Calculated properties

We ran PBEsol+DMFT on Na2TiAlTe4 in P-3m1 (2 + 2 superlattice) and found that its Sommerfeld coefficient γ is 21.768 mJ/(mol K²).

When HoRu2Si2 (100) in No. 139 (4.1 Å film) is calculated with PBEsol+DMFT, the Sommerfeld coefficient γ is 14.820 mJ/(mol K²).